DFT results

Na5MoO4N (space group Cmcm, no. 63), holes
functional: r2SCAN + spin-orbit coupling
remark: The holes are so heavy that they may hop rather than move in bands, which the calculation assumes
thermoelectric power at room temperature and a carrier density of 1e+18 cm⁻³: 751 μV K⁻¹
thermoelectric power at room temperature and a carrier density of 1e+19 cm⁻³: 553 μV K⁻¹
thermoelectric power at room temperature and a carrier density of 1e+20 cm⁻³: 356 μV K⁻¹
thermoelectric power at room temperature and a carrier density of 1e+21 cm⁻³: 172 μV K⁻¹

Y2MgPdO6 (space group P2_1/c, no. 14), holes
functional: HSE06 + spin-orbit coupling
thermoelectric power at room temperature and a carrier density of 1e+18 cm⁻³: 661 μV K⁻¹
thermoelectric power at room temperature and a carrier density of 1e+19 cm⁻³: 463 μV K⁻¹
thermoelectric power at room temperature and a carrier density of 1e+20 cm⁻³: 274 μV K⁻¹
thermoelectric power at room temperature and a carrier density of 1e+21 cm⁻³: 122 μV K⁻¹